With DFT (r2SCAN), we obtain for ordered Ba₀.₅Sr₂.₅Mg₂ (P4/mmm) a plasma frequency of 3.34 eV, a rms Fermi velocity of 4.73 ×10⁵ m/s, a resistivity times mean free path of 22.8 ×10⁻¹⁶ Ω m², a lowest plasma frequency of 2.12 eV, a highest plasma frequency of 3.81 eV and a resistivity times mean free path along best axis of 17.5 ×10⁻¹⁶ Ω m².

Calculations on VCr₇ (Pm3̄) with HISS yield a theoretical band gap of 0.00 eV.

With DFT (r2SCAN), we obtain for PdCu₄Ga (P3̄m1) a reflectance (450 nm) of 50 %, a reflectance (550 nm) of 64 %, a reflectance (633 nm) of 72 % and a reflectance (650 nm) of 74 %.

Calculations on a H interstitial defect in CuAuGa₂O₄ (P6̄m2) with hybrid DFT (HSE06) yield a transition level above valence band (+1/0) of 0.86 eV and a transition level below conduction band (+1/0) of 0.64 eV.